First-principles data

Compound; Symmetry; Theory; Remark; Result
MnB₂; P6/mmm, No. 191; optB88-vdW; -; unit-cell volume (3 atoms) 23.10 Å³
Ge₃Si; P6₃mc, No. 186; r²SCAN; -; "unit-cell volume (8 atoms) 176.8 Å³; volume per atom 22.10 Å³"
Ra₃BaCo₄O₁₂; Imm2, No. 44; r2SCAN+U; -; "unit-cell volume 553.6 Å³; number of atoms in the cell 40; volume per atom 13.84 Å³"
AlBN₂; C2/m, No. 12; LDA; -; "unit-cell volume 166.8 Å³; number of formula units Z 4"
B₂Al₂NP₃; P3m1, No. 156; r²SCAN; -; "unit-cell volume 107.8 Å³; number of formula units Z 1"
C49 ZrSi₂; -; PBE; -; unit-cell volume (12 atoms) 201.4 Å³
CaTl₂I₄; C2/m, No. 12; r²SCAN; -; unit-cell volume (14 atoms) 593.1 Å³
NaBeAsO₄; R3̄m, No. 166; r2SCAN+rVV10; -; unit-cell volume (hexagonal axes, 42 atoms) 526.7 Å³
Cs2Se2O7; P1; r²SCAN; -; unit-cell volume (11 atoms) 249.5 Å³
Ti₄TaRu₃Cu₂; R3m, No. 160; r²SCAN; -; unit-cell volume (hexagonal axes, 30 atoms) 438.9 Å³
TlCoF₅; C2/c, No. 15; r²SCAN; -; unit-cell volume (28 atoms) 402.1 Å³
Zr₄BN; P4̄m2, No. 115; r²SCAN; -; unit-cell volume (Z = 4) 423.6 Å³
TaVSi₂P₂; P4mm, No. 99; SevenNet-0 (machine-learned potential); -; "unit-cell volume 85.48 Å³; number of atoms in the cell 6"
cubic NiO; -; PBE; "not the ground state; doubtful"; unit-cell volume (Z = 4) 72.07 Å³
BaTi₆S₈; R3̄, No. 148; PBE; -; "unit-cell volume (hexagonal axes) 925.6 Å³; number of atoms in the cell 45"
Fe3Al2Ga; P-3m1; PET-OMat-S (machine-learned potential); -; "unit-cell volume 71.73 Å³; number of formula units Z 1"